DFT results

Ga2Ru (No. 70), holes by r2SCAN with spin–orbit coupling (remark: The undoped crystal's own electrons and holes change the coefficient by 10 μV/K or more up to 10¹⁹ per cm³ at 600 K and up to 10¹⁹ at 900 K, and the second set's often at heavier doping and lower temperature too. Those values hang on the gap, and on giving electrons and holes the same relaxation time. HSE06 gives these bands a gap of 0.59 eV) => Seebeck coefficient at 300 K and a carrier concentration of 1e+18 cm⁻³ 294 μV K⁻¹, Seebeck coefficient at 300 K and a carrier concentration of 1e+19 cm⁻³ 124 μV K⁻¹, Seebeck coefficient at 300 K and a carrier concentration of 1e+20 cm⁻³ 54 μV K⁻¹
GaZnAg6Ba2 (No. 166) by r²SCAN => L* 84, CIELAB a* -2, CIELAB b* (+ yellow, − blue) 12, CIE 1976 a,b chroma 12